Calculated properties

crystal, symmetry, theory, result
monoclinic Be4ZrN4, P2/m, r²SCAN, conventional cell volume (Z = 1) 79.20 Å³
tetragonal PbHg2ZnS4, I-42m, PBEsol0+SOC, conventional cell volume 401.3 Å³; number of atoms in the cell 16
Ni2Pt, Immm, PBEsol, conventional cell volume 72.49 Å³; number of atoms in the cell 6; volume per atom 12.08 Å³
cubic Ti3Pd, Pm-3n, N12, conventional cell volume 125.4 Å³; number of formula units Z 2
Ti3AlB4, Pmmm, r²SCAN, conventional cell volume 82.00 Å³; number of formula units Z 1
K2Si4O9, P63/m, PBEsol, conventional cell volume (Z = 2) 362.4 Å³
orthorhombic Si4CGe3, Amm2, PBE+D3(BJ), conventional cell volume (16 atoms) 292.6 Å³
monoclinic BaPI, Cc, r²SCAN, conventional cell volume 441.3 Å³; number of atoms in the cell 12